r²SCAN gives YCoGa3Ge (I4mm) a λ at the reflectance dip of 480 nm and a reflectance at the local minimum of the reflection spectrum of 51 %. r²SCAN predicts that Pt4Cu2In2B (I4/mmm) has a λ at the reflectance dip of 660 nm and a reflectance at the local minimum of the reflection spectrum of 47 %. r²SCAN gives NbPtGa2 (P4/mmm) a λ at the reflectance dip of 400 nm and a reflectance at the local minimum of the reflection spectrum of 45 %. r²SCAN predicts that PdGaGe (F-43m) has a λ at the reflectance dip of 650 nm and a reflectance at the local minimum of the reflection spectrum of 52 %. r²SCAN predicts that Y4PNSe2 (P2/m) has a λ at the reflectance dip of 570 nm and a reflectance at the local minimum of the reflection spectrum of 16 %. r²SCAN gives CaPt2In3 (Pn-3m) a λ at the reflectance dip of 480 nm and a reflectance at the local minimum of the reflection spectrum of 44 %. r²SCAN predicts that Sc2NiAuC (P4/mmm) has a λ at the reflectance dip of 650 nm and a reflectance at the local minimum of the reflection spectrum of 45 %. r²SCAN predicts that BaRhIrGe2 (I-4m2) has a λ at the reflectance dip of 410 nm and a reflectance at the local minimum of the reflection spectrum of 40 %. r²SCAN predicts that HfTiMnFe (P4mm) has a λ at the reflectance dip of 560 nm and a reflectance at the local minimum of the reflection spectrum of 45 %. r²SCAN gives Ni2Zn3In (P6/mmm) a λ at the reflectance dip of 720 nm and a reflectance at the local minimum of the reflection spectrum of 37 %. r²SCAN predicts that Pt2VAl (P4/mmm) has a λ at the reflectance dip of 720 nm and a reflectance at the local minimum of the reflection spectrum of 51 %. r²SCAN predicts that TaAgAu4 (P4/mmm) has a λ at the reflectance dip of 460 nm and a reflectance at the local minimum of the reflection spectrum of 46 %. r²SCAN gives Mg3RhAg2 (P4/mmm) a λ at the reflectance dip of 460 nm and a reflectance at the local minimum of the reflection spectrum of 58 %. r²SCAN predicts that TiNb3C4 (Cmmm) has a λ at the reflectance dip of 500 nm and a reflectance at the local minimum of the reflection spectrum of 34 %. r²SCAN predicts that Sr3Rh2O7 (I4/mmm) has a λ at the reflectance dip of 740 nm and a reflectance at the local minimum of the reflection spectrum of 19 %. r²SCAN gives HfTiCoCu (F-43m) a λ at the reflectance dip of 460 nm and a reflectance at the local minimum of the reflection spectrum of 35 %. r²SCAN predicts that TaNb5Pt2 (P-4m2) has a λ at the reflectance dip of 600 nm and a reflectance at the local minimum of the reflection spectrum of 63 %. r²SCAN predicts that CaCuZn3 (Cmcm) has a λ at the reflectance dip of 520 nm and a reflectance at the local minimum of the reflection spectrum of 60 %. r²SCAN gives Zr5C4O (Immm) a λ at the reflectance dip of 590 nm and a reflectance at the local minimum of the reflection spectrum of 25 %. r²SCAN predicts that MgRhPdSb (F-43m) has a λ at the reflectance dip of 620 nm and a reflectance at the local minimum of the reflection spectrum of 31 %. r²SCAN predicts that MoGa2 (Cmcm) has a λ at the reflectance dip of 690 nm and a reflectance at the local minimum of the reflection spectrum of 42 %. r²SCAN predicts that SrScIn (P63/mmc) has a λ at the reflectance dip of 480 nm and a reflectance at the local minimum of the reflection spectrum of 38 %. r²SCAN gives MnFe7 (I4/mmm) a λ at the reflectance dip of 460 nm and a reflectance at the local minimum of the reflection spectrum of 46 %. r²SCAN predicts that Y6N5 (C2/m) has a λ at the reflectance dip of 630 nm and a reflectance at the local minimum of the reflection spectrum of 18 %. r²SCAN predicts that BaYMg2 (P4/mmm) has a λ at the reflectance dip of 580 nm and a reflectance at the local minimum of the reflection spectrum of 47 %. r²SCAN gives La2Rh2Ga (Immm) a λ at the reflectance dip of 550 nm and a reflectance at the local minimum of the reflection spectrum of 46 %. r²SCAN gives Ba2AgAl3 (Cm) a λ at the reflectance dip of 440 nm and a reflectance at the local minimum of the reflection spectrum of 45 %. r²SCAN gives Ho3Cu4Sn4 (C2/m) a λ at the reflectance dip of 600 nm and a reflectance at the local minimum of the reflection spectrum of 46 %. r²SCAN predicts that Mo3N2 (R-3m) has a λ at the reflectance dip of 470 nm and a reflectance at the local minimum of the reflection spectrum of 46 %. r²SCAN predicts that FeCoAlSi (Pmmm) has a λ at the reflectance dip of 460 nm and a reflectance at the local minimum of the reflection spectrum of 40 %. r²SCAN predicts that Sc5NiRu4 (P4/mmm) has a λ at the reflectance dip of 610 nm and a reflectance at the local minimum of the reflection spectrum of 37 %. r²SCAN gives La2CoRuSi2 (P-4m2) a λ at the reflectance dip of 420 nm and a reflectance at the local minimum of the reflection spectrum of 42 %.